Calculations on delta-titanium hydride (Fm-3m) with PET-MAD-S 1.6 (machine-learned potential) yield a unit-cell volume of 86.66 Å³, a number of atoms in the cell of 12 and a volume per atom of 7.222 Å³.
With DFT (r2SCAN), we obtain for YbHCl (P4/nmm) a unit-cell volume of 96.96 Å³, a number of atoms in the cell of 6 and a volume per atom of 16.16 Å³.
Calculations on TaBaN2 (P4/nmm) with DFT (r2SCAN) yield a unit-cell volume of 137.8 Å³, a number of atoms in the cell of 8 and a volume per atom of 17.22 Å³.
With DFT (PBEsol), we obtain for HfSnO4 (P-4m2) a unit-cell volume (Z = 1) of 67.09 Å³.
Calculations on InIr (C2/m) with PET-OMAD-S (machine-learned potential) yield a unit-cell volume of 358.9 Å³ and a number of formula units Z of 10.
Calculations on Sn2ScKBr8 (P2/m) with r²SCAN+rVV10 yield a unit-cell volume of 401.6 Å³ and a number of formula units Z of 1.
With PET-OMat-S (machine-learned potential), we obtain for Zn3Sn2SiP6 (C2) a unit-cell volume (24 atoms) of 523.1 Å³.
With SOGGA, we obtain for Sc5Sb4S (I4/m) a unit-cell volume (20 atoms) of 455.0 Å³ and a volume per atom of 22.75 Å³.
Calculations on Ga2PAs (P3m1) with DFT-LDA yield a unit-cell volume of 249.0 Å³ and a number of formula units Z of 3.
With DFT (r2SCAN), we obtain for Al8SiO14 (Pmc21) a unit-cell volume of 519.3 Å³, a number of formula units Z of 2 and a volume per atom of 11.29 Å³.
With DFT-LDA, we obtain for Zn3HgS2Se2 (Pmm2) a unit-cell volume of 170.8 Å³, a number of formula units Z of 1 and a volume per atom of 21.35 Å³.
With PBE+U, we obtain for MnNa4K2O5 (Cmcm) a unit-cell volume of 716.2 Å³ and a number of formula units Z of 4.
With PET-OMat-S (machine-learned potential), we obtain for kesterite copper zinc germanium sulfide a unit-cell volume (Z = 2) of 304.7 Å³.
Calculations on Ta4Ga3Al (Pmm2) with DFT (PBEsol) yield a unit-cell volume of 128.3 Å³ and a number of formula units Z of 1.
Calculations on wolframite InTaO4 (P2/c) with hybrid DFT (HSE06) yield a unit-cell volume of 144.7 Å³, a number of formula units Z of 2 and a volume per atom of 12.06 Å³.
Calculations on ZnHgSe2 (P3m1) with DFT (PBEsol) yield a unit-cell volume of 102.3 Å³, a number of atoms in the cell of 4 and a volume per atom of 25.58 Å³.